formula; symmetry; functional; ε′(633 nm); ε2 at 633 nm
TlCu2Se2; I4/mmm; r²SCAN; 10; 3.3
Y3AsS2; Immm; r²SCAN; -1.5; 1.1
ScHf2Rh2; Cmcm; r²SCAN; -3.5; 15
orthorhombic MgCoSi2; Cmcm; r²SCAN; 14; 18